Computed values

At the DFT (r2SCAN) level, NbNi4Ga (C2/m) shows an energy above hull of 90 meV/atom, a cohesive energy of 4.89 eV/atom, a states at Fermi level of 0.67 per eV per atom, an unenhanced Sommerfeld coefficient of 9.42 mJ/(mol K²) and a density of 9.04 g/cm³. According to r²SCAN+rVV10, CrPo2 (Pnnm) has an energy above hull of 57 meV/atom, a cohesive energy of 2.98 eV/atom, a states at Fermi level of 0.56 per eV per atom, an unenhanced Sommerfeld coefficient of 3.93 mJ/(mol K²), a density of 9.01 g/cm³ and a formation energy with spin-orbit coupling of -0.039 eV/atom. According to DFT (r2SCAN), Y2Ni4ZnGa3 (P-4m2) has an energy above hull of 30 meV/atom, a cohesive energy of 4.23 eV/atom, a states at Fermi level of 0.62 per eV per atom, an unenhanced Sommerfeld coefficient of 14.7 mJ/(mol K²) and a density of 7.16 g/cm³. At the DFT (r2SCAN) level, HoNiP (P63/mmc) shows an energy above hull of 0.0 meV/atom, a states at Fermi level of 0.44 per eV per atom, an unenhanced Sommerfeld coefficient of 3.12 mJ/(mol K²) and a density of 8.54 g/cm³. According to DFT (r2SCAN), HfIn2 (Cmcm) has an energy above hull of 75 meV/atom, a cohesive energy of 3.90 eV/atom, a states at Fermi level of 0.58 per eV per atom, an unenhanced Sommerfeld coefficient of 4.08 mJ/(mol K²), a density of 10.18 g/cm³ and a formation energy with spin-orbit coupling of -0.182 eV/atom. According to r²SCAN+rVV10, Ba6RhSe2Br3 (C2/m) has an energy above hull of 18 meV/atom, a cohesive energy of 4.23 eV/atom, a states at Fermi level of 0.63 per eV per atom, an unenhanced Sommerfeld coefficient of 17.9 mJ/(mol K²) and a density of 5.07 g/cm³. According to DFT (r2SCAN), La2MnZn3Ge4 (P-4m2) has an energy above hull of 38 meV/atom, a cohesive energy of 3.63 eV/atom, a states at Fermi level of 0.38 per eV per atom, an unenhanced Sommerfeld coefficient of 9.0 mJ/(mol K²) and a density of 6.85 g/cm³. At the DFT (r2SCAN) level, HfPt2Cu (I4/mmm) shows an energy above hull of 0.0 meV/atom, a cohesive energy of 6.33 eV/atom, a states at Fermi level of 0.35 per eV per atom, an unenhanced Sommerfeld coefficient of 3.24 mJ/(mol K²), a density of 16.99 g/cm³ and a formation energy with spin-orbit coupling of -0.908 eV/atom. According to DFT (r2SCAN), Sr8Cu8O17 (C2/m) has an energy above hull of 40 meV/atom, a cohesive energy of 4.71 eV/atom, a states at Fermi level of 0.21 per eV per atom, an unenhanced Sommerfeld coefficient of 16.2 mJ/(mol K²) and a density of 5.75 g/cm³. At the DFT (r2SCAN) level, ordered YHf0.5Zr0.5N2 (P2/m) shows an energy above hull of 0.0 meV/atom, a cohesive energy of 6.91 eV/atom, a states at Fermi level of 0.22 per eV per atom, an unenhanced Sommerfeld coefficient of 2.08 mJ/(mol K²), a density of 8.03 g/cm³ and a formation energy with spin-orbit coupling of -1.975 eV/atom. According to DFT (r2SCAN), Ti10CuSb5 (I422) has an energy above hull of 0.0 meV/atom, a cohesive energy of 4.51 eV/atom, a states at Fermi level of 0.66 per eV per atom, an unenhanced Sommerfeld coefficient of 25.0 mJ/(mol K²), a density of 6.68 g/cm³ and a formation energy with spin-orbit coupling of -0.545 eV/atom. According to DFT (r2SCAN), Sc2PtAl3 (R-3m) has an energy above hull of 18 meV/atom, a cohesive energy of 4.96 eV/atom, a states at Fermi level of 0.66 per eV per atom, an unenhanced Sommerfeld coefficient of 9.30 mJ/(mol K²), a density of 5.86 g/cm³ and a formation energy with spin-orbit coupling of -0.872 eV/atom.